Computed values

## monoclinic Na2In3Br5 (C2/m)
r2SCAN results
unit-cell volume: 642.6 Å³
number of formula units Z: 2